Computed values

Compound	Symmetry	Case	Theory	HSE06 mean phonon thermal conductivity κ<sub>ph</sub> from the Boltzmann transport equation for 20 nm grains at 300 K with the mass of one atomic species altered [W/(m K)]
RuGa2	Fddd	temperature: 300, grain: 20, mass of: Ga, mass: 16.0	Boltzmann equation in the hybrid HSE06, with Ga's mass set to 16	5.18
In2Si2O7	C2/m	temperature: 300, grain: 20, mass of: In, mass: 45.0	Boltzmann equation in the hybrid HSE06, with In's mass set to 45	4.44